Computed values

Within HSE06, Li2CdFeF6 (space group P1) is found to have a computed band gap Eg of 2.63 eV. Within BEEF-vdW, InSnIBr2 (space group C2/m) is found to have an energy of mixing ΔE_mix (reference states: InSnI3 and InSnBr3, both in space group C2/m) of 2.110 meV atom⁻¹. Al0.6875Ga0.3125P0.625Sb0.375/AlP0.875As0.125 on a (110) GaAs substrate was studied in HSE06 with spin–orbit coupling, where its conduction-band edge of AlP0.875As0.125 above that of Al0.6875Ga0.3125P0.625Sb0.375 equals -0.199 eV, its valence-band edge of Al0.6875Ga0.3125P0.625Sb0.375 above that of AlP0.875As0.125 equals 0.869 eV, its computed Eg(Al0.6875Ga0.3125P0.625Sb0.375) equals 1.33 eV and its computed Eg(AlAs0.125P0.875) equals 2.00 eV. Within r2SCAN, BaCaPt2Sn4 (space group Amm2, No. 38) is found to have an average interband contribution to Im(ε) in the 800–2500 nm range of 22. wurtz-stannite Ag2CdSiS4 was studied in r2SCAN, where its rms displacement u_rms of Ag along [100] at T = 298 K equals 0.206 Å, its square root of the b-axis mean-square displacement of Ag at 298 K equals 0.170 Å, its rms displacement of Ag along c at 298 K equals 0.162 Å, its rms displacement u_rms of Cd along [100] at T = 298 K equals 0.139 Å, its square root of the b-axis mean-square displacement of Cd at 298 K equals 0.148 Å and its rms displacement of Cd along c at 298 K equals 0.144 Å. Within r2SCAN, Ba3Y2TcO9 (space group P-3m1) is found to have a mean atoms-in-molecules (AIM) basin volume for Ba of 23.6 Å3, a mean atoms-in-molecules (AIM) basin volume for Y of 11.8 Å3, a mean atoms-in-molecules (AIM) basin volume for Tc of 8.8 Å3 and a mean atoms-in-molecules (AIM) basin volume for O of 14.2 Å3. W2Mo2Se3Te5 (space group Cm) (at 4 GPa) was studied in B3PW91, where its computed smallest valence-to-conduction band gap at the same k-point equals 1.843 eV. hexagonal close-packed Ni was studied in PBEsol (remark: without LO-TO splitting), where its highest-frequency Γ mode without LO–TO splitting equals 307 1/cm. C30H30ClNO6S (space group P1) was studied in r2SCAN+rVV10 shifted to the HSE06 gap, where its long-wavelength refractive index equals 1.71, its ε_inf equals 2.94, its 589 nm refractive index equals 1.75, its optical birefringence (λ → ∞) equals 0.209, its birefringence value (Δn) at λ = 589 nm equals 0.238 and its constringence equals 25. Within PBEsol, FeRu4Al3 (space group P4/mmm, No. 123) is found to have a plasma frequency per spin channel of 2.9 eV, a Fermi-level DOS for each spin direction of 0.28 per eV per atom, an electron–phonon coupling constant λ for each spin channel of 0.22 and a transport e-ph coupling strength for each spin direction of 0.22. Within r2SCAN, URh3B (space group Pm-3m) is found to have a partial DOS of U 6d states at EF per eV and U atom of 0.078, a partial DOS of U 5f states at EF per eV and U atom of 2.59, a partial DOS of Rh 4d states at EF per eV and Rh atom of 0.36 and a partial DOS of B 2p states at EF per eV and B atom of 0.028. Cu2V3W(PO4)6 (space group P1, No. 1) was studied in r2SCAN+U, where its mass per unit volume equals 3.81 g/cm^3.